First-principles data

| Formula | Symmetry | System | Functional | Remark | Result | experimental value |
|---|---|---|---|---|---|---|
| Ca3P2O8(01-12) slab | No. 166 | outermost layer O, subsurface Ca, O and P | r2SCAN | - | surface energy 1.0 J/m² | - |
| rhombohedral FeLaO3 | - | -2.4% biaxial strain in the (0001) plane | vdW-DF-C09 | - | net magnetic moment 0.6 μB per atom | unstrained FeLaO3 (orthorhombic perovskite, Pnma): saturation moment per atom = 0.0088 μB (single crystal, in a saturating field, weak ferromagnetic moment of canted antiferromagnet) |
| Mg2NF | No. 141 | missing F atom | HSE06 | - | transition level above valence band (+1/0) 2.23 eV; transition level below conduction band (+1/0) 1.37 eV; transition level above valence band (0/-1) 3.03 eV; transition level below conduction band (0/-1) 0.57 eV | - |
| NbP (001)/NdS (100) interface | - | - | r2SCAN+rVV10 | - | shortest distance across 2.49 Å; contact potential 2.23 eV | - |
| Yb2CoIr3 | R-3m | - | r2SCAN | - | site moments (Yb) 0.29 μB; site moments (Co) 1.61 μB; site moments (Ir) 0.18 μB | - |
| ReSnO3 | No. 148 | temperature: 300 | r2SCAN+rVV10 | - | lattice thermal conductivity in its best direction at 300 K by the Boltzmann equation in r2SCAN 13.83 W/(m K); mean lattice thermal conductivity with one isotope of each element at 300 K by the Boltzmann equation in r2SCAN 10.42 W/(m K); share of the heat-carrying phonons' scattering that is by four-phonon collisions at 300 K by the Boltzmann equation in r2SCAN 3.0 %; free path beyond which half of the heat is carried at 300 K by the Boltzmann equation in r2SCAN 72.9 nm; lattice thermal conductivity along a at 300 K by the Boltzmann equation in r2SCAN 13.83 W/(m K); lattice thermal conductivity along b at 300 K by the Boltzmann equation in r2SCAN 13.83 W/(m K) | - |
| CoI3 | No. 148 | - | TM | - | hole mass (harmonic mean over directions) 0.826 m_e | - |
| PtMgSc2 | No. 123 | - | r2SCAN | - | elastic constant (C11) 141 GPa; elastic constant (C12) 71.7 GPa; elastic constant (C13) 58.0 GPa; elastic constant (C33) 76.1 GPa; elastic constant (C44) 53.3 GPa; elastic constant (C66) 50.7 GPa | - |
| Hf3C2O | No. 164 | - | r2SCAN+D3(BJ)-ATM | - | density of states within about 0.2 eV of the Fermi level 0.248 states/eV per atom | - |
| zinc-blende GaAs | F-43m | Si on As's site next to Si on As's site | r2SCAN | - | lowest energy found relative to the nearest pair (charge -2, 5.67 Å apart) -0.09 eV | - |
| InP (100)/BaCu2O2 (001) interface | - | - | r2SCAN+rVV10 | - | work of separation 2.15 J/m²; shortest distance across 1.62 Å; interface dipole 3.36 eV | - |
| Y2C3O9 | No. 199 | - | r2SCAN | signs depend on the cell's orientation | piezoelectric strain coefficient (d14) -5.4 pC/N | - |